With r²SCAN+rVV10, we obtain for Rb2PdSe2 (rubidium palladium selenide) (Immm) a rms displacement at 298 K (Se, a) of 0.099 Å, a rms displacement at 298 K (Se, b) of 0.094 Å and a rms displacement at 298 K (Se, c) of 0.144 Å. With r²SCAN + spin-orbit coupling, we obtain for CaTi2IrO8 (calcium titanium iridium oxide) (Cmmm) a magnetic anisotropy constant of 8.44 MJ/m³ and a magnetic anisotropy energy of 7.2 meV per magnetic atom. Calculations on a (110)-oriented surface of full-Heusler Co2FeGa (slab: large) with BEEF-vdW, on RPBE's structures yield an adsorption energy of H by BEEF-vdW of -0.57 eV, an adsorption energy of Cl by BEEF-vdW of -1.65 eV and an adsorption energy of H less that of Cl by BEEF-vdW of 1.08 eV. With r²SCAN+rVV10 with HSE06 band edges, we obtain for monoclinic HfZrO4(001) [ferroelectric hafnia (100)] on a cubic SrSe(100) substrate a valence offset (film less substrate) of -2.69 eV and a conduction offset (film less substrate) of 0.09 eV. With r2SCAN meta-GGA, we obtain for LaAuSe2 (lanthanum gold selenide) (Pnnm) (ε_biax = -1.5% in the (010) plane) a lowest optical phonon at the zone centre (negative if imaginary) of 14.91 cm⁻¹. With r2SCAN meta-GGA, we obtain for Y2MoO6 (I41/acd) a strongest infrared line of 751 cm-1, a strongest infrared line's intensity of 2068 km/mol, a total infrared intensity of 7904 km/mol and a highest polar longitudinal frequency of 916 cm-1. With r²SCAN+rVV10, we obtain for ordered Ba0.5Sr0.5AgAs (P-3m1) a hole mass (in the ab plane) of 0.13 m_e and a hole mass (along c) of 0.80 m_e. Calculations on Ge2MgSSe2 (P-3m1) with DFT (PBEsol) yield an energy of formation of -0.56 eV/atom. Calculations on Li4CdN2 (R-3m) with DFT-LDA (remark: without LO-TO splitting) yield a top optical phonon of 649 cm-1. Calculations on CaTiIrO6 (calcium titanium iridium oxide) (P-31c) with r2SCAN meta-GGA yield a cohesive energy with spin-orbit coupling of 5.56 eV/atom. Calculations on VMnAl intermetallic (I4mm) with r2SCAN meta-GGA yield a quadrupole coupling size (Mn) of 8.87 MHz, a highest NQR line (Mn) of 2.66 MHz, a field gradient Vzz (Al) of -0.92 ×10²¹ V/m², a field gradient's asymmetry (Al) of 0.00, a quadrupole coupling size (Al) of 3.25 MHz and a highest NQR line (Al) of 0.974 MHz. With PET-OMAD-S (machine-learned potential), we obtain for Cu3Al (P63/mmc) a shear modulus (Hill average) of 53.93 GPa, a Young's modulus (Hill average) of 142.4 GPa, an energy relative to the Fm-3m structure of -22.52 meV/atom, a Poisson's ratio (Hill average) of 0.321, a longitudinal speed of sound in a polycrystal of 5.199 km/s and a transverse speed of sound in a polycrystal of 2.672 km/s. When Cu3Al (bcc, Im-3m) is measured, the Young's modulus is 81.4 GPa (polycrystal, 873 K).